Computed values

PET-OMAD-S (machine-learned potential) gives Al8P3As4Sb (space group Pm) a volume of 22.6 Å³ per atom.
PBEsol predicts that Cs2PdS2 (space group Cmc2_1, #36) (under biaxial strain of -3.6% in the (100) plane) has a volume of 27.3 Å³ per atom.